First-principles data

Formula  Space group  Case  Functional  a-axis lattice thermal conductivity of a single 100 nm grain [W/(m·K)]  κ_L along b in a single 100 nm grain [W/(m·K)]  c-axis lattice thermal conductivity of a single 100 nm grain [W/(m·K)]
La6CrGe2S14  P1, triclinic  T = 300 K  r²SCAN  1.1  0.95  0.95